Computed values

With r²SCAN, we obtain for ZnCuBa [P63/mmc] an imaginary dielectric function ε_2 (interband only) at 3 eV of 5.0 and an imaginary dielectric function ε_2 (interband only) at 5 eV of 2.2. With r2SCAN+U, we obtain for Ni2CuTeO6 [P1] (absolute temperature 600 K) a median free path ℓ of the phonons that carry heat of 21 nm, a median velocity of the phonons responsible for heat conduction of 3.4 km/s and a median phonon scattering time for heat-carrying modes of 5.5 ps. With GFN1-xTB (tight binding), we obtain for WS2 (tungsten disulphide) [R-3m] a lowest ω_opt(Γ) (< 0 if imaginary) of 249.2 cm-1. With r2SCAN+U, we obtain for CdCrF6 [R-3] a bulk modulus B of 24 GPa. With r2SCAN with spin–orbit coupling, we obtain for LiAgBr2 [P3m1] a spin splitting of the valence band of 0.00 meV, a conduction-electron spin splitting of 0.00 meV and a spin-splitting coefficient α_CB of 0.07 eV Å. With r²SCAN, we obtain for Zr8Si [I4/mmm] a mean Bader effective charge Q_B of Zr of 0.23 e and a mean Bader effective charge Q_B of Si of -1.81 e. Calculations on CdNaSbS3 [C2/c] with r²SCAN yield an elastic tensor component C46 of 0.1 GPa. Calculations on Cs2PbIBrCl2 [I4mm] with r2SCAN+rVV10 yield a band center ε_5p − E_VBM of occupied I states of -1.10 eV, a Br 4p PDOS per atom integrated over occupied states of 5.6, a band center ε_4p − E_VBM of occupied Br states of -1.58 eV, a Cl 3p PDOS per atom integrated over occupied states of 5.6 and a band center ε_3p − E_VBM of occupied Cl states of -2.81 eV. With r2SCAN+rVV10 shifted to the HSE06 gap, we obtain for RbOsCl6 [R-3m] a zero-frequency electronic refractive index of 2.14, an ε_∞ of 4.58, a refractive index at 589 nm of 2.55, a birefringence in the long-wavelength limit of 0.025, a birefringence at a wavelength of 589 nm of 0.151 and an optical absorption edge at 1 μm⁻¹ (direct transitions only) of 2.24 eV. With r2SCAN+rVV10, we obtain for Y4Sb2PSe [P2/m] a ΔE_f of -1.69 eV/atom. Calculations on ordered Ba0.05Sr0.95 [P4/mmm] with r²SCAN yield an average Bader volume of Ba of 51.8 Å3 and an average Bader volume of Sr of 58.1 Å3. Calculations on CuSiBiS [R3m] with PET-OMAD-S (machine-learned potential) yield a bulk modulus B of 56 GPa. Calculations on Fr2V3O8 [P4bm] with r2SCAN+U yield a total spin magnetic moment with spin-orbit coupling of 1.00 μB per formula unit. Calculations on SbOF3 [Imma] with r2SCAN+rVV10 yield a ΔE_hull of 95 meV per atom, an E_coh per atom of 3.75 eV/atom, a density of 4.92 g/cm³ and an E_form (SOC) of -2.076 eV/atom. With r²SCAN, we obtain for Heusler AlHfNi2 a bulk modulus B of 174 GPa. With r²SCAN, we obtain for AlCu8Ge [P21] (wavelength: 633, thickness: 10) a minimum plasma energy over polarizations of 3.80 eV, a second-largest principal plasma energy ħω_p as a fraction of the largest of 0.94, an optical reflectance for 633 nm light of 67 %, a −ε′/ε″ (633 nm) of 0.42, a CIE 1976 lightness (L*) of 86 and a red–green coordinate a* of -1. Calculations on Fm-3m SrF2(110) on F-43m GaAs(110) with r2SCAN+rVV10 with HSE06 band edges (remark: this method missed its lab check) yield an E_c(SrF2) - E_c(GaAs) of 1.53 eV. With r²SCAN, we obtain for Ni9CrTi2 [P4/mmm] an imaginary dielectric function ε_2 (interband only) at 3 eV of 22 and an imaginary dielectric function ε_2 (interband only) at 5 eV of 7.9. Calculations on Ti3AlN(100) on Mg2SiO4(101) with r2SCAN+rVV10 yield a minimum atom–atom distance between film and substrate of 1.97 Å and an interface dipole potential step ΔV of 1.89 eV. Calculations on C on O's site in Pb4O(BO3)(PO4) [P21/c] (site 4e at 0.21 0.72 0.16) with r2SCAN with HSE06 band edges yield a number of unpaired electrons in the +4 charge state of 0.00, a number of unpaired electrons in the +3 charge state of 1, a number of unpaired electrons in the 0 charge state of 0.00, a number of unpaired electrons in the -1 charge state of 1 and a number of unpaired electrons in the -2 charge state of 0.00. With MACE-MPA-0 (machine-learned potential), we obtain for ZnRbP [P63/mmc] (remark: without LO-TO splitting) a highest optical phonon frequency at Γ of 267 cm-1. Calculations on AlMoW2 [P42/mmc] with r²SCAN yield a 5d-projected local density of states at the Fermi level per eV per tungsten atom of 0.44, a 4d-projected local density of states at the Fermi level per eV per molybdenum atom of 0.48 and a 3p-projected local density of states at the Fermi level per eV per aluminum atom of 0.13. Calculations on Ti replacing vanadium in ZnRhRuV [F-43m] (1 of 8 replaced) with GGA-PBEsol yield a DOS within ~0.4 eV of E_F of 0.297 states/eV per atom. Calculations on a Pt2Si(101) contact on SrSi6N8(010) with r2SCAN+rVV10 with HSE06 band edges (remark: this method failed a lab check: a barrier's change between two metals on one substrate) yield a Schottky barrier Φ_n of 2.90 eV and a Schottky barrier Φ_p of 1.54 eV. With r²SCAN, we obtain for TiTa6Mo5 [Cmmm] a D(E_F) with spin-orbit interaction of 0.89 per eV per atom. Calculations on FeNi3Al [C2/m] with r²SCAN yield a saturation magnetization of 0.80 T and a spin polarization ratio at the Fermi level of -54 %. With vdW-DF-cx, we obtain for SnCu3 [I4/mmm] a DOS within ~0.2 eV of E_F of 0.243 states/eV per atom and a mean Fermi speed of 9.773 10⁵ m/s. With r²SCAN, we obtain for CaLaCu2 [Amm2] an elastic tensor component C11 of 64.1 GPa, an elastic tensor component C12 of 44.0 GPa, an elastic tensor component C13 of 43.8 GPa, an elastic tensor component C22 of 56.7 GPa, an elastic tensor component C23 of 30.8 GPa and an elastic tensor component C33 of 50.7 GPa. With r2SCAN+rVV10 and r2SCAN, we obtain for rock-salt BaTe [Fm-3m] a band center of the strongest IR absorption of 98 cm-1, an integrated intensity of the strongest infrared absorption band of 281 km/mol, a total intensity of the IR-active modes of 281 km/mol and an ω_LO,max of 141 cm-1. With r2SCAN+U, we obtain for Y5Mo2O12 [C2/m] a modulus of rigidity of 78.0 GPa, a Young modulus of 203 GPa, a Poisson ratio of 0.30, a density of 5.49 g/cm³, a hydrostatic bulk modulus of 171 GPa and a universal anisotropic index of 0.34. Calculations on Nb2O13Se4 [Pc] with r2SCAN with spin–orbit coupling yield a spin splitting of the valence band of 0.00 meV, a conduction-electron spin splitting of 6 meV and a spin-splitting coefficient α_CB of 0.07 eV Å. With r²SCAN, we obtain for ZrGdO4 [P1] a ΔE_f of -3.35 eV/atom.